First-principles data

[r2SCAN] trigonal Al3PAs2 [P3m1]: hole effective mass mh* harmonically averaged over directions = 0.378 m0
[r²SCAN+rVV10] monoclinic Tl3NpSe3 [P2_1/m]: E above hull = 15 meV per atom, atomization energy per atom = 3.82 eV atom⁻¹, ρ = 7.92 g/cm³